First-principles data

- HfMn4P2 [P42/mnm]: DFT-r2SCAN energy above the convex hull 59 meV atom⁻¹, E_coh 4.36 eV atom⁻¹, DOS at the Fermi level 0.73 per eV per atom, unrenormalized Sommerfeld coefficient γ0 12.04 mJ/(mol K²), mass per unit volume 8.48 g/cm^3, ΔEf with SOC -0.634 eV atom⁻¹
- V3Mo2 [R-3m]: DFT-r2SCAN energy above the convex hull 0.0 meV atom⁻¹, E_coh 5.18 eV atom⁻¹, DOS at the Fermi level 0.81 per eV per atom, unrenormalized Sommerfeld coefficient γ0 9.55 mJ/(mol K²), mass per unit volume 8.11 g/cm^3
- L10 AgAu [P4/mmm]: DFT-r2SCAN energy above the convex hull 0.0 meV atom⁻¹, E_coh 3.22 eV atom⁻¹, DOS at the Fermi level 0.26 per eV per atom, unrenormalized Sommerfeld coefficient γ0 1.22 mJ/(mol K²), mass per unit volume 14.58 g/cm^3, ΔEf with SOC -0.077 eV atom⁻¹; vs measured: Ag0.5Au0.5 (alloy, Fm-3m): formation enthalpy = -0.95 kcal/mol (solid solution)
- Mn3BaGe2 [No. 194]: DFT-r2SCAN energy above the convex hull 38 meV atom⁻¹, E_coh 3.62 eV atom⁻¹, DOS at the Fermi level 0.34 per eV per atom, unrenormalized Sommerfeld coefficient γ0 4.74 mJ/(mol K²), mass per unit volume 5.77 g/cm^3